According to r²SCAN shifted to the HSE06 gap, trigonal MgZnSeS [P3m1, no. 156] has an onset of direct absorption at 1 per μm of 2.97 eV, a calculated onset above band gap of 0.11 eV, an onset of direct absorption at 10 per μm of 4.39 eV, a direct absorption at 589 nm of 0.00 per μm and an efficiency of an ideal solar cell 0.5 μm thick by direct absorption of 4.8 %.
At the r²SCAN+U shifted to the HSE06 gap level, monoclinic MgInVO₄ [C2/m, no. 12] shows an onset of direct absorption at 1 per μm of 3.10 eV, a calculated onset above band gap of 0.11 eV, an onset of direct absorption at 10 per μm of 3.16 eV, a direct absorption at 589 nm of 0.00 per μm and an efficiency of an ideal solar cell 0.5 μm thick by direct absorption of 2.6 %.
According to r²SCAN+rVV10 shifted to the HSE06 gap, monoclinic C₄H₅N₅O₂ [P2₁/c, no. 14] has an onset of direct absorption at 1 per μm of 5.25 eV, a calculated onset above band gap of 0.04 eV, an onset of direct absorption at 10 per μm of 5.31 eV, a direct absorption at 589 nm of 0.00 per μm and an efficiency of an ideal solar cell 0.5 μm thick by direct absorption of 0.0 %.
According to r²SCAN+rVV10 shifted to the HSE06 gap, triclinic C₈H₁₁N₅O₄ [P-1, no. 2] has an onset of direct absorption at 1 per μm of 4.60 eV, a calculated onset above band gap of 0.03 eV, an onset of direct absorption at 10 per μm of 4.66 eV, a direct absorption at 589 nm of 0.00 per μm and an efficiency of an ideal solar cell 0.5 μm thick by direct absorption of 0.0 %.
According to r²SCAN+rVV10 shifted to the HSE06 gap, monoclinic Rb₄BeBr₆ [Cm, no. 8] has an onset of direct absorption at 1 per μm of 5.21 eV, a calculated onset above band gap of 0.12 eV, an onset of direct absorption at 10 per μm of 6.61 eV, a direct absorption at 589 nm of 0.00 per μm and an efficiency of an ideal solar cell 0.5 μm thick by direct absorption of 0.0 %.
According to r²SCAN shifted to the HSE06 gap, monoclinic CdTaO₃F [P2₁/m, no. 11] has an onset of direct absorption at 1 per μm of 5.98 eV, a calculated onset above band gap of 0.51 eV, an onset of direct absorption at 10 per μm of 6.35 eV, a direct absorption at 589 nm of 0.00 per μm and an efficiency of an ideal solar cell 0.5 μm thick by direct absorption of 0.0 %.
At the r²SCAN+rVV10 shifted to the HSE06 gap level, triclinic C₁₂H₁₂ClNO₃ [P-1, no. 2] shows an onset of direct absorption at 1 per μm of 3.51 eV, a calculated onset above band gap of 0.00 eV, an onset of direct absorption at 10 per μm of 3.53 eV, a direct absorption at 589 nm of 0.00 per μm and an efficiency of an ideal solar cell 0.5 μm thick by direct absorption of 1.2 %.
According to r²SCAN+U shifted to the HSE06 gap, monoclinic CoB₂S₄O₁₆ [P2₁/c, no. 14] has an onset of direct absorption at 1 per μm of 5.59 eV, a calculated onset above band gap of 0.50 eV, an onset of direct absorption at 10 per μm of 9.44 eV, a direct absorption at 589 nm of 0.00 per μm and an efficiency of an ideal solar cell 0.5 μm thick by direct absorption of 0.0 %.
According to r²SCAN shifted to the HSE06 gap, NaBaZr2F11 [I41/a] has an onset of direct absorption at 1 per μm of 8.28 eV, a calculated onset above band gap of 0.03 eV, an onset of direct absorption at 10 per μm of 8.54 eV, a direct absorption at 589 nm of 0.00 per μm and an efficiency of an ideal solar cell 0.5 μm thick by direct absorption of 0.0 %.
According to r²SCAN shifted to the HSE06 gap with spin–orbit coupling, orthorhombic bismuth(III) fluoride has an onset of direct absorption at 1 per μm of 5.13 eV, a calculated onset above band gap of 0.06 eV, an onset of direct absorption at 10 per μm of 5.16 eV, a direct absorption at 589 nm of 0.00 per μm and an efficiency of an ideal solar cell 0.5 μm thick by direct absorption of 0.0 %.
According to r²SCAN shifted to the HSE06 gap with spin–orbit coupling, PbN2Cl2 [C2/m] has an onset of direct absorption at 1 per μm of 4.15 eV, a calculated onset above band gap of 0.66 eV, an onset of direct absorption at 10 per μm of 4.36 eV, a direct absorption at 589 nm of 0.00 per μm and an efficiency of an ideal solar cell 0.5 μm thick by direct absorption of 0.0 %.
At the r²SCAN shifted to the HSE06 gap level, trirutile-type lithium hexafluorogermanate shows an onset of direct absorption at 1 per μm of 9.25 eV, a calculated onset above band gap of 0.44 eV, an onset of direct absorption at 10 per μm of 9.65 eV, a direct absorption at 589 nm of 0.00 per μm and an efficiency of an ideal solar cell 0.5 μm thick by direct absorption of 0.0 %.
According to r²SCAN+rVV10 shifted to the HSE06 gap, triclinic C₁₄H₁₄ClNO₂S [P-1, no. 2] has an onset of direct absorption at 1 per μm of 4.30 eV, a calculated onset above band gap of 0.05 eV, an onset of direct absorption at 10 per μm of 4.45 eV, a direct absorption at 589 nm of 0.00 per μm and an efficiency of an ideal solar cell 0.5 μm thick by direct absorption of 0.0 %.
At the r²SCAN shifted to the HSE06 gap level, tetragonal Li₂PbCl₄ [I-42d, no. 122] shows an onset of direct absorption at 1 per μm of 4.91 eV, a calculated onset above band gap of 0.62 eV, an onset of direct absorption at 10 per μm of 5.11 eV, a direct absorption at 589 nm of 0.00 per μm and an efficiency of an ideal solar cell 0.5 μm thick by direct absorption of 0.0 %.
At the r²SCAN+rVV10 shifted to the HSE06 gap level, monoclinic C₁₅H₁₀O₃ [Cc, no. 9] shows an onset of direct absorption at 1 per μm of 2.97 eV, a calculated onset above band gap of 0.00 eV, an onset of direct absorption at 10 per μm of 3.00 eV, a direct absorption at 589 nm of 0.00 per μm and an efficiency of an ideal solar cell 0.5 μm thick by direct absorption of 4.6 %.
According to r²SCAN shifted to the HSE06 gap with spin–orbit coupling, monoclinic Pb₂Br₃Cl [C2/m, no. 12] has an onset of direct absorption at 1 per μm of 3.31 eV, a calculated onset above band gap of 0.08 eV, an onset of direct absorption at 10 per μm of 3.71 eV, a direct absorption at 589 nm of 0.00 per μm and an efficiency of an ideal solar cell 0.5 μm thick by direct absorption of 2.1 %.
According to r²SCAN shifted to the HSE06 gap, Mg5I2O12 [P1] has an onset of direct absorption at 1 per μm of 4.86 eV, a calculated onset above band gap of 0.37 eV, an onset of direct absorption at 10 per μm of 5.34 eV, a direct absorption at 589 nm of 0.00 per μm and an efficiency of an ideal solar cell 0.5 μm thick by direct absorption of 0.0 %.
At the r²SCAN+U+rVV10 shifted to the HSE06 gap level, orthorhombic MnGa₂Cl₄ [Pbam, no. 55] shows an onset of direct absorption at 1 per μm of 3.39 eV, a calculated onset above band gap of 0.14 eV, an onset of direct absorption at 10 per μm of 4.20 eV, a direct absorption at 589 nm of 0.00 per μm and an efficiency of an ideal solar cell 0.5 μm thick by direct absorption of 1.8 %.
At the r²SCAN shifted to the HSE06 gap level, PbZrO3 [Imma] shows an onset of direct absorption at 1 per μm of 3.35 eV, a calculated onset above band gap of 0.22 eV, an onset of direct absorption at 10 per μm of 4.45 eV, a direct absorption at 589 nm of 0.00 per μm and an efficiency of an ideal solar cell 0.5 μm thick by direct absorption of 1.7 %.
At the r²SCAN shifted to the HSE06 gap level, monoclinic Sb₄O₅Br₂ [P2₁/c, no. 14] shows an onset of direct absorption at 1 per μm of 3.77 eV, a calculated onset above band gap of 0.52 eV, an onset of direct absorption at 10 per μm of 4.00 eV, a direct absorption at 589 nm of 0.00 per μm and an efficiency of an ideal solar cell 0.5 μm thick by direct absorption of 0.3 %.
According to r²SCAN shifted to the HSE06 gap, trigonal Rb₃AcNp₂O₉ [P-3m1, no. 164] has an onset of direct absorption at 1 per μm of 4.24 eV, a calculated onset above band gap of 0.63 eV, an onset of direct absorption at 10 per μm of 4.38 eV, a direct absorption at 589 nm of 0.00 per μm and an efficiency of an ideal solar cell 0.5 μm thick by direct absorption of 0.1 %.
At the r²SCAN shifted to the HSE06 gap level, monoclinic lanthanum yttriate [C2, no. 5] shows an onset of direct absorption at 1 per μm of 5.13 eV, a calculated onset above band gap of 0.29 eV, an onset of direct absorption at 10 per μm of 5.95 eV, a direct absorption at 589 nm of 0.00 per μm and an efficiency of an ideal solar cell 0.5 μm thick by direct absorption of 0.0 %.
At the r²SCAN shifted to the HSE06 gap level, Ca2LaSbO6 [Pc] shows an onset of direct absorption at 1 per μm of 6.11 eV, a calculated onset above band gap of 0.37 eV, an onset of direct absorption at 10 per μm of 6.35 eV, a direct absorption at 589 nm of 0.00 per μm and an efficiency of an ideal solar cell 0.5 μm thick by direct absorption of 0.0 %.
At the r²SCAN shifted to the HSE06 gap level, HgAl4O7 [C2/c] shows an onset of direct absorption at 1 per μm of 4.38 eV, a calculated onset above band gap of 0.49 eV, an onset of direct absorption at 10 per μm of 5.39 eV, a direct absorption at 589 nm of 0.00 per μm and an efficiency of an ideal solar cell 0.5 μm thick by direct absorption of 0.0 %.